Simulation summary

With HSEsol, we obtain for UAs<sub>2</sub> [P4/nmm] a unit-cell volume of 128.1 Å³ and a number of atoms in the cell of 6. With PET-OMat-S (machine-learned potential), we obtain for PtPdPb [C2/m] a unit-cell volume (12 atoms) of 225.8 Å³.